DFT results

## C16H22N2 (P-1)
r2SCAN+SOC results
Eg (r2SCAN+SOC): 3.45 eV

## Rh2O3(II)-type Al2O3
r2SCAN+SOC results
Eg (r2SCAN+SOC): 6.56 eV
experiment: Al2O3 (α, R-3c): band gap = 8.8 eV (direct)